{"formula": "Zn(IO3)2", "sg": "#4", "case": "for T = 300 K", "xc": "r²SCAN", "median phonon MFP for thermal transport [nm]": 16, "median vg (heat carriers) [km s⁻¹]": 2.0, "median phonon scattering time for heat-carrying modes [ps]": 7.2}
{"formula": "LaCrIrO6", "sg": "#163", "case": "for T = 300 K", "xc": "r2SCAN+U", "median phonon MFP for thermal transport [nm]": 16, "median vg (heat carriers) [km s⁻¹]": 2.5, "median phonon scattering time for heat-carrying modes [ps]": 6.9}
{"formula": "Ba3SrRu2O9", "sg": "P-3m1", "case": "at 300 K", "xc": "r²SCAN", "median phonon MFP for thermal transport [nm]": 7.2, "median vg (heat carriers) [km s⁻¹]": 2.4, "median phonon scattering time for heat-carrying modes [ps]": 3.5}
{"formula": "CuSb3(PO4)6", "sg": "#146", "case": "for T = 300 K", "xc": "r²SCAN", "median phonon MFP for thermal transport [nm]": 10, "median vg (heat carriers) [km s⁻¹]": 2.8, "median phonon scattering time for heat-carrying modes [ps]": 3.9}
{"formula": "La2N2S", "sg": "#15", "case": "for T = 300 K", "xc": "r²SCAN", "median phonon MFP for thermal transport [nm]": 30, "median vg (heat carriers) [km s⁻¹]": 2.7, "median phonon scattering time for heat-carrying modes [ps]": 10}
{"formula": "HfB12", "sg": "#225", "case": "for T = 300 K", "xc": "r²SCAN", "median phonon MFP for thermal transport [nm]": 4.7, "median vg (heat carriers) [km s⁻¹]": 4.6, "median phonon scattering time for heat-carrying modes [ps]": 0.78}
{"formula": "trirutile Bi2MgO6", "case": "for T = 600 K", "xc": "r²SCAN", "median phonon MFP for thermal transport [nm]": 33, "median vg (heat carriers) [km s⁻¹]": 2.8, "median phonon scattering time for heat-carrying modes [ps]": 9.9}
{"formula": "Ag2ZrTeO6", "sg": "#148", "case": "for T = 600 K", "xc": "r²SCAN", "median phonon MFP for thermal transport [nm]": 3.1, "median vg (heat carriers) [km s⁻¹]": 2.7, "median phonon scattering time for heat-carrying modes [ps]": 1.3}
{"formula": "La3Sc5O12", "sg": "#230", "case": "for T = 600 K", "xc": "r²SCAN", "median phonon MFP for thermal transport [nm]": 42, "median vg (heat carriers) [km s⁻¹]": 3.3, "median phonon scattering time for heat-carrying modes [ps]": 9.2}
{"formula": "AgPdF6", "sg": "P-1", "case": "at 300 K", "xc": "r²SCAN", "median phonon MFP for thermal transport [nm]": 10, "median vg (heat carriers) [km s⁻¹]": 2.2, "median phonon scattering time for heat-carrying modes [ps]": 4.3}
{"formula": "W3MoSe6S2", "sg": "#156", "case": "for T = 300 K", "xc": "r2SCAN+rVV10", "median phonon MFP for thermal transport [nm]": 210, "median vg (heat carriers) [km s⁻¹]": 2.7, "median phonon scattering time for heat-carrying modes [ps]": 59}
{"formula": "CaTiO3", "sg": "#14", "case": "for T = 300 K", "xc": "r²SCAN", "median phonon MFP for thermal transport [nm]": 23, "median vg (heat carriers) [km s⁻¹]": 3.4, "median phonon scattering time for heat-carrying modes [ps]": 5.7}